Calculated properties

With HSE06, we obtain for half-Heusler ErAuSn (F-43m) (remark: other calculations of this phase find no net moment) a magnetic moment per formula unit of 3.00 μB.